compound; space group; theory; energy above the convex hull [meV/atom]; E_coh [eV/atom]; total density of states (TDOS) at EF [per eV per atom]; unenhanced Sommerfeld coefficient γ [mJ/(mol K²)]; density [g/cm³]; formation energy with SOC [eV/atom]
BaNiSn2 intermetallic; Cmcm, orthorhombic; r2SCAN; 31; 3.82; 0.58; 5.52; 6.86; -0.516